Calculations on CrIr₂V₃O₁₂ [No. 65] with r²SCAN+U yield a unit cell volume (36 atoms) of 364.7 Å³. Calculations on OsRh15As8 [P-42m] with r2SCAN yield a unit cell volume (24 atoms) of 369.6 Å³ and a volume per atom of 15.40 Å³.